First-principles data

At the r2SCAN+rVV10 level, the layered hexagonal MgMoN2(10-12)/hexagonal WSe2(0001) interface, coincidence cell 2 shows an interfacial work of separation of 0.395 J/m2, a minimum distance across the interface d_min of 2.92 Å and an interfacial dipole shift of 0.0531 eV. At the r2SCAN+rVV10 level, C2/c Pd5B2(100) on Pm-3m SrTiO3(110) (remark: this method failed a lab check: work of separation) shows an interfacial work of separation of 1.26 J/m2. At the r2SCAN+rVV10 level, R-3m KErS2(10-14) on P-42m AgIn5Se8(001) shows an interfacial work of separation of 0.51 J/m2, a minimum distance across the interface d_min of 2.46 Å and an interfacial dipole shift of -0.51 eV. At the r2SCAN+rVV10 level, Pnma GeSe(100) on Fm-3m BaO(100) shows an interfacial work of separation of 0.609 J/m2, a minimum distance across the interface d_min of 1.79 Å and an interfacial dipole shift of 1.70 eV.